GLLB-SC gives trigonal Ga₃P₂As in P3m1 (+1.6% isotropic strain within the (0001) plane) an average electron effective mass of 0.19 m₀. r²SCAN predicts that tetragonal Ac₂AgIn in P4/mmm has a magnetic moment per atom of 0.00 μB/atom.